Simulation summary

| Crystal | Space group | System | Functional | Remark | Highest zone-center phonon frequency [cm⁻¹] |
|---|---|---|---|---|---|
| monoclinic Mn(BF<sub>4</sub>)<sub>2</sub> | C2/m | - | r²SCAN+U+rVV10 | has imaginary modes; without LO-TO splitting | 1183 |
| AuAgCl6 | R-3 | -1% biaxial strain in the (0001) plane | CHGNet 0.3.0 (machine-learned potential) | without LO-TO splitting | 201 |
| GdInAl3 | I4mm | - | SevenNet-l3i5 (machine-learned potential) | not the ground state; without LO-TO splitting | 353 |
| Ta4Ir5As5 | I-4 | - | MACE-MPA-0+D3(BJ) (machine-learned potential) | without LO-TO splitting | 209 |
| monoclinic WTe<sub>3</sub>O<sub>12</sub> | P2 | - | DFT (r2SCAN) | without LO-TO splitting | 912 |
| Cs3H2F | Immm | +0.75% biaxial strain in the (001) plane | DFT (r2SCAN) | without LO-TO splitting | 610 |
| BaPtZn2Ga | I4mm | - | hybrid DFT (HSE06) | without LO-TO splitting | 177 |
| tetragonal ordered Zr<sub>0.5</sub>Ti<sub>0.5</sub>PtSi | P-4m2 | (001) biaxial strain, ε = -1.5% | DFT (r2SCAN) | without LO-TO splitting | 349 |
| monoclinic MgAlSiN<sub>3</sub> | P2<sub>1</sub> | - | HSEsol | without LO-TO splitting | 922 |
| orthorhombic ZrAgInSn | Pmmm | - | DFT-PBEsol | without LO-TO splitting | 201 |
| InGa5AlP7 | R3m | - | PET-OMat-S (machine-learned potential) | without LO-TO splitting | 444 |
| tetragonal Mg<sub>6</sub>In<sub>2</sub>C | P4/mmm | - | DFT-PBEsol | without LO-TO splitting | 529 |